Simulation summary

[r2SCAN] Ti2NbPt [Ama2]: unit-cell volume = 261.3 Å³, number of atoms in the cell = 16
[PBE] Ag₂NiSn [Pmm2, #25]: unit-cell volume = 138.4 Å³, number of formula units Z = 2
[PBEsol+D3(BJ)] CuGaI₄ [I4̄, #82] (remark: doubtful: it relaxed to a cell whose proportions differ from the given one's by over 8%): unit-cell volume = 386.0 Å³, number of formula units Z = 2, volume per atom = 32.17 Å³
[r2SCAN] ZnNb3S6 [P6322]: unit-cell volume (20 atoms) = 364.4 Å³, volume per atom = 18.22 Å³
[PBE] PtRuPd₂Ni₂Si₃ [Amm2, #38]: unit-cell volume (Z = 2) = 241.4 Å³, volume per atom = 13.41 Å³
[r2SCAN] Sr₂TiGeO₆ [Fm3̄m, #225]: unit-cell volume = 459.7 Å³, number of atoms in the cell = 40
[MACE-MPA-0 (machine-learned potential)] Ga3InN4 [Cm]: unit-cell volume = 202.2 Å³, number of atoms in the cell = 16
[PET-OMat-S+D3(BJ) (machine-learned potential)] Sn₂PtS₆ [C2/m, #12]: unit-cell volume (Z = 2) = 372.9 Å³